When P63/mmc Ti2AlN(0001) on I41/amd TiO2(101) is calculated with r2SCAN+rVV10, the shortest nearest-neighbour distance across the interface is 2.05 Å and the interface dipole is -0.10 eV.
When LaMg (110) on HgCdTe$_{2}$ (100) [zincblende (110)] is calculated with r2SCAN+rVV10, the shortest nearest-neighbour distance across the interface is 2.86 Å and the interface dipole is -1.05 eV.
We ran r2SCAN+rVV10 on TaTe$_{4}$ (110) on LaN (100) and found that its shortest nearest-neighbour distance across the interface is 2.12 Å and its interface dipole is 1.02 eV.
When Fm-3m TaN(100) on P63/mmc Zr2N2S(0001) is calculated with r2SCAN+rVV10, the shortest nearest-neighbour distance across the interface is 2.11 Å and the interface dipole is -1.05 eV.
We ran r2SCAN+rVV10 on CoGe (001) on Nb$_{2}$Se$_{9}$ (001) and found that its shortest nearest-neighbour distance across the interface is 2.28 Å.
When Rh (110) on Sr$_{3}$BiN (110) is calculated with r2SCAN+rVV10, the shortest nearest-neighbour distance across the interface is 1.88 Å and the interface dipole is 3.13 eV.
We ran r2SCAN+rVV10 on Mo$_{3}$Te$_{4}$ (01$\bar{1}$2) on BiSe$_{2}$ (100) and found that its shortest nearest-neighbour distance across the interface is 2.55 Å and its interface dipole is 0.63 eV.
We ran r2SCAN+rVV10 on TbMg (110) on BeSe (110) and found that its shortest nearest-neighbour distance across the interface is 2.80 Å and its interface dipole is -0.180 eV.
We ran r2SCAN+rVV10 on Ti$_{3}$AlN (110) on CuBr (110) and found that its shortest nearest-neighbour distance across the interface is 2.55 Å and its interface dipole is -0.21 eV.
We ran r2SCAN+rVV10 on Nd (0001) on KErTe$_{2}$ (10$\bar{1}$4) and found that its shortest nearest-neighbour distance across the interface is 3.27 Å and its interface dipole is 0.24 eV.
When Fm-3m Pd(110) on P212121 Ag2GeO3(001) is calculated with r2SCAN+rVV10, the shortest nearest-neighbour distance across the interface is 2.19 Å and the interface dipole is -1.33 eV.
When P6/mmm BaAg5(0001) on Fd-3m MgAl2O4(111) is calculated with r2SCAN+rVV10, the shortest nearest-neighbour distance across the interface is 2.46 Å and the interface dipole is 0.95 eV.